DFT results

* MgHf3N4 (#221), spin-orbit: if heavy: the bands' velocities (r²SCAN, with PBEsol's spin-orbit correction) plasma frequency (r2SCAN, with any SOC correction) 6.68 eV
* Sc3Hf2Sb3 (#193): the bands' velocities (r²SCAN, with PBEsol's spin-orbit correction) plasma frequency (r2SCAN, with any SOC correction) 3.18 eV